Simulation summary

Compound; Space group; Functional; Result
LaNi2In2B; P4/mmm; HSE; "cell volume V 104.9 Å³; number of formula units Z 1; volume per atom 17.48 Å³"
Fe2CoGe; F-43m; WC; "cell volume V 181.1 Å³; number of formula units Z 4; volume per atom 11.32 Å³"
In3P2As; Imm2; PET-OMat-S (machine-learned potential); "cell volume V (12 atoms) 329.6 Å³; volume per atom 27.47 Å³"
Ta3NbCr2; P4/mmm; DFT-LDA; "cell volume V 90.86 Å³; number of atoms in the cell 6"